KGdFeO3 [Cmcm] was studied in r²SCAN+U, where its magnetic moment per formula unit equals 3.0 μB. Ga2NiS4 [#164] was studied in PBE+D3(BJ) (remark: not the ground state), where its total spin moment equals 2.00 μB/formula unit. Within mTASK, RbFeGaF6 [P312] (remark: another spin order may be lower) is found to have a magnetic moment of 4.00 μB/formula unit. Within DFT-r2SCAN, Dy2Fe3Ni [R-3m] (remark: 4f moments left out) is found to have a net magnetic moment of 6.4 μB/formula unit. Y3O [R-3c] was studied in DFT-r2SCAN, where its net magnetic moment equals 0.00 μB per formula unit. Within DFT-r2SCAN, CCo2RuY [#123] is found to have a net moment per formula unit of 0.00 μB. Within DFT-r2SCAN, Al2TiV [#139] is found to have a total magnetic moment per formula unit of 0.34 μB. Within r²SCANh, Cd4MnSe4Te [#82] is found to have a net moment per formula unit of 5.0 μB.